First-principles data

At the r2SCAN level, orthorhombic Sr2NiGe3 (Pmm2) shows a states at the Fermi level of 0.39 per eV per atom.
At the r2SCAN level, tetragonal Pd12Pt3Ag (P4/mmm) shows a states at the Fermi level of 1.31 per eV per atom.
According to r2SCAN, tetragonal Hf2ZrTiN (P4/mmm) has a states at the Fermi level of 0.59 per eV per atom.
According to r2SCAN, monoclinic YbH2P2O7 (C2/c) has a states at the Fermi level of 0.080 per eV per atom.
At the r2SCAN level, tetragonal LaPt2Si2 (P4/nmm) shows a states at the Fermi level of 0.49 per eV per atom.
According to r2SCAN, tetragonal Zr5Co2Pt (I4/mcm) has a states at the Fermi level of 1.06 per eV per atom.
According to r2SCAN, orthorhombic Ta6W5Ge (Immm) has a states at the Fermi level of 0.54 per eV per atom.
At the r2SCAN level, monoclinic Ta2V3W6 (C2/m) shows a states at the Fermi level of 0.64 per eV per atom.
At the r2SCAN level, tetragonal Pt2AgZn2 (P4/mbm) shows a states at the Fermi level of 0.25 per eV per atom.